Simulation summary

DFT (r2SCAN) gives Cr3TaS8 (R-3m, no. 166) an energy above hull of 87 meV/atom, a cohesive energy of 4.39 eV/atom, a states at Fermi level of 0.53 per eV per atom, an unenhanced Sommerfeld coefficient of 15.0 mJ/(mol K²), a density of 4.34 g/cm³ and a formation energy with spin-orbit coupling of -0.888 eV/atom.

DFT (r2SCAN) gives Nb2Se (C2/m, no. 12) an energy above hull of 0.0 meV/atom, a cohesive energy of 5.75 eV/atom, a states at Fermi level of 0.53 per eV per atom, an unenhanced Sommerfeld coefficient of 3.72 mJ/(mol K²) and a density of 7.81 g/cm³.

DFT (r2SCAN) gives Hf3Ge2P (Immm, no. 71) an energy above hull of 16 meV/atom, a cohesive energy of 5.96 eV/atom, a states at Fermi level of 0.33 per eV per atom, an unenhanced Sommerfeld coefficient of 4.68 mJ/(mol K²), a density of 10.28 g/cm³ and a formation energy with spin-orbit coupling of -0.922 eV/atom.

DFT (r2SCAN) predicts that TiRh2Au (P4/mmm) has an energy above hull of 18 meV/atom, a cohesive energy of 5.32 eV/atom, a states at Fermi level of 0.64 per eV per atom, an unenhanced Sommerfeld coefficient of 6.00 mJ/(mol K²), a density of 12.67 g/cm³ and a formation energy with spin-orbit coupling of -0.597 eV/atom.

DFT (r2SCAN) predicts that LaCe3Pr2N6 (C2/m, no. 12) has an energy above hull of 0.0 meV/atom, a states at Fermi level of 0.53 per eV per atom, an unenhanced Sommerfeld coefficient of 15.1 mJ/(mol K²), a density of 7.52 g/cm³ and a net moment without the 4f moments of Pr of 0.00 μB per formula unit.

r²SCAN+U predicts that Cu3Mn(PO4)4 (Pm, no. 6) has an energy above hull of 70 meV/atom, a states at Fermi level of 0.07 per eV per atom, an unenhanced Sommerfeld coefficient of 4.1 mJ/(mol K²) and a density of 3.44 g/cm³.

DFT (r2SCAN) gives Fe3CoPt6 (P21/m, no. 11) an energy above hull of 47 meV/atom, a cohesive energy of 5.54 eV/atom, a states at Fermi level of 0.51 per eV per atom, an unenhanced Sommerfeld coefficient of 12.1 mJ/(mol K²), a density of 16.39 g/cm³ and a formation energy with spin-orbit coupling of -0.241 eV/atom.

r²SCAN+rVV10 gives KEuHgSe3 (Cmcm, no. 63) an energy above hull of 40 meV/atom, a cohesive energy of 3.29 eV/atom, a states at Fermi level of 0.50 per eV per atom, an unenhanced Sommerfeld coefficient of 7.02 mJ/(mol K²), a density of 6.03 g/cm³ and a formation energy with spin-orbit coupling of -1.279 eV/atom.

DFT (r2SCAN) predicts that La4MgIr (F-43m, no. 216) has an energy above hull of 0.0 meV/atom, a cohesive energy of 4.52 eV/atom, a states at Fermi level of 0.82 per eV per atom, an unenhanced Sommerfeld coefficient of 11.64 mJ/(mol K²), a density of 6.85 g/cm³ and a formation energy with spin-orbit coupling of -0.420 eV/atom.

DFT (r2SCAN) gives ZrCo12B6 (R-3m, no. 166) an energy above hull of 91 meV/atom, a cohesive energy of 5.44 eV/atom, a states at Fermi level of 0.63 per eV per atom, an unenhanced Sommerfeld coefficient of 28.3 mJ/(mol K²) and a density of 7.91 g/cm³.

DFT (r2SCAN) gives Sc4Co3Sb4 (Pm, no. 6) an energy above hull of 98 meV/atom, a cohesive energy of 4.40 eV/atom, a states at Fermi level of 0.31 per eV per atom, an unenhanced Sommerfeld coefficient of 8.0 mJ/(mol K²), a density of 6.50 g/cm³ and a formation energy with spin-orbit coupling of -0.716 eV/atom.

DFT (r2SCAN) predicts that Sr2Mg3Zn4 (Cmce, no. 64) has an energy above hull of 71 meV/atom, a cohesive energy of 1.74 eV/atom, a states at Fermi level of 0.47 per eV per atom, an unenhanced Sommerfeld coefficient of 9.90 mJ/(mol K²) and a density of 3.98 g/cm³.

DFT (r2SCAN) predicts that Rh2Pd3Pt3 (Pmmm, no. 47) has an energy above hull of 49 meV/atom, a cohesive energy of 5.01 eV/atom, a states at Fermi level of 1.32 per eV per atom, an unenhanced Sommerfeld coefficient of 24.96 mJ/(mol K²), a density of 15.54 g/cm³ and a formation energy with spin-orbit coupling of 0.009 eV/atom.

DFT (r2SCAN) predicts that NbMoNi6 (Pmm2, no. 25) has an energy above hull of 0.0 meV/atom, a cohesive energy of 5.17 eV/atom, a states at Fermi level of 0.67 per eV per atom, an unenhanced Sommerfeld coefficient of 12.64 mJ/(mol K²) and a density of 9.53 g/cm³.

DFT (r2SCAN) predicts that YFeSi2 (P21/m, no. 11) has an energy above hull of 0.0 meV/atom, a cohesive energy of 5.16 eV/atom, a states at Fermi level of 0.35 per eV per atom, an unenhanced Sommerfeld coefficient of 3.36 mJ/(mol K²) and a density of 5.12 g/cm³.

DFT (r2SCAN) predicts that Ni9Ge2S2 (I-4m2, no. 119) has an energy above hull of 15 meV/atom, a cohesive energy of 4.57 eV/atom, a states at Fermi level of 0.55 per eV per atom, an unenhanced Sommerfeld coefficient of 16.8 mJ/(mol K²) and a density of 7.89 g/cm³.

DFT (r2SCAN) predicts that V5Mn4Pd (P4/mmm) has an energy above hull of 64 meV/atom, a cohesive energy of 4.22 eV/atom, a states at Fermi level of 0.74 per eV per atom, an unenhanced Sommerfeld coefficient of 17.5 mJ/(mol K²) and a density of 7.09 g/cm³.

DFT (r2SCAN) gives Ti6Co2Ni (Fmmm) an energy above hull of 17 meV/atom, a cohesive energy of 4.95 eV/atom, a states at Fermi level of 0.71 per eV per atom, an unenhanced Sommerfeld coefficient of 15.03 mJ/(mol K²) and a density of 5.92 g/cm³.

DFT (r2SCAN) predicts that Mo2Ir3B5 (Imm2, no. 44) has an energy above hull of 0.0 meV/atom, a cohesive energy of 6.76 eV/atom, a states at Fermi level of 0.31 per eV per atom, an unenhanced Sommerfeld coefficient of 7.3 mJ/(mol K²), a density of 12.88 g/cm³ and a formation energy with spin-orbit coupling of -0.392 eV/atom.

DFT (r2SCAN) gives Ag6(PF6)F6 (R-3, no. 148) an energy above hull of 36 meV/atom, a cohesive energy of 3.34 eV/atom, a states at Fermi level of 0.37 per eV per atom, an unenhanced Sommerfeld coefficient of 16.7 mJ/(mol K²) and a density of 5.16 g/cm³.

r²SCAN+rVV10 predicts that AuGaTe3 (P-1, no. 2) has an energy above hull of 81 meV/atom, a cohesive energy of 3.02 eV/atom, a states at Fermi level of 0.04 per eV per atom, an unenhanced Sommerfeld coefficient of 0.45 mJ/(mol K²), a density of 7.19 g/cm³ and a formation energy with spin-orbit coupling of -0.143 eV/atom.

DFT (r2SCAN) gives Fe2Rh3 (C2/m, no. 12) an energy above hull of 120 meV/atom, a cohesive energy of 5.20 eV/atom, a states at Fermi level of 0.96 per eV per atom, an unenhanced Sommerfeld coefficient of 11.30 mJ/(mol K²) and a density of 10.46 g/cm³.

DFT (r2SCAN) predicts that ZrTiNi2Ge4 (P4mm) has an energy above hull of 89 meV/atom, a cohesive energy of 4.91 eV/atom, a states at Fermi level of 0.59 per eV per atom, an unenhanced Sommerfeld coefficient of 11.04 mJ/(mol K²) and a density of 7.40 g/cm³.

DFT (r2SCAN) predicts that ZrCrFe (Amm2, no. 38) has an energy above hull of 122 meV/atom, a cohesive energy of 4.59 eV/atom, a states at Fermi level of 0.85 per eV per atom, an unenhanced Sommerfeld coefficient of 6.00 mJ/(mol K²) and a density of 7.01 g/cm³.

r²SCAN+U gives CuNi2IrO6 (R3, no. 146) an energy above hull of 64 meV/atom, a states at Fermi level of 0.17 per eV per atom, an unenhanced Sommerfeld coefficient of 4.1 mJ/(mol K²), a density of 7.78 g/cm³ and a formation energy with spin-orbit coupling of -0.969 eV/atom.

DFT (r2SCAN) predicts that Fe4CoPd15 (P4/mmm, no. 123) has an energy above hull of 23 meV/atom, a cohesive energy of 4.37 eV/atom, a states at Fermi level of 0.56 per eV per atom, an unenhanced Sommerfeld coefficient of 26.2 mJ/(mol K²) and a density of 10.86 g/cm³.

DFT (r2SCAN) gives Ba3AlSn3 (C2/m, no. 12) an energy above hull of 29 meV/atom, a cohesive energy of 3.48 eV/atom, a states at Fermi level of 0.28 per eV per atom, an unenhanced Sommerfeld coefficient of 4.62 mJ/(mol K²), a density of 5.24 g/cm³ and a formation energy with spin-orbit coupling of -0.704 eV/atom.

DFT (r2SCAN) gives ZrTaCu (P4/nmm, no. 129) an energy above hull of 65 meV/atom, a cohesive energy of 5.89 eV/atom, a states at Fermi level of 0.86 per eV per atom, an unenhanced Sommerfeld coefficient of 6.12 mJ/(mol K²), a density of 10.62 g/cm³ and a formation energy with spin-orbit coupling of -0.047 eV/atom.

DFT (r2SCAN) predicts that Ti3Pd3Au2 (P4/mmm) has an energy above hull of 40 meV/atom, a cohesive energy of 4.72 eV/atom, a states at Fermi level of 0.71 per eV per atom, an unenhanced Sommerfeld coefficient of 13.36 mJ/(mol K²), a density of 11.14 g/cm³ and a formation energy with spin-orbit coupling of -0.586 eV/atom.

r²SCAN+rVV10 gives Y5SbAs4 (I4/m) an energy above hull of 26 meV/atom, a cohesive energy of 5.40 eV/atom, a states at Fermi level of 0.09 per eV per atom, an unenhanced Sommerfeld coefficient of 2.1 mJ/(mol K²), a density of 5.65 g/cm³ and a formation energy with spin-orbit coupling of -1.722 eV/atom.

DFT (r2SCAN) predicts that HoAg2In (Fm-3m, no. 225) has an energy above hull of 0.0 meV/atom, a states at Fermi level of 0.33 per eV per atom, an unenhanced Sommerfeld coefficient of 3.08 mJ/(mol K²) and a density of 9.97 g/cm³.

DFT (r2SCAN) predicts that Ca2Pt5InAl2 (P4/mbm) has an energy above hull of 95 meV/atom, a cohesive energy of 5.16 eV/atom, a states at Fermi level of 0.34 per eV per atom, an unenhanced Sommerfeld coefficient of 8.0 mJ/(mol K²), a density of 11.37 g/cm³ and a formation energy with spin-orbit coupling of -0.906 eV/atom.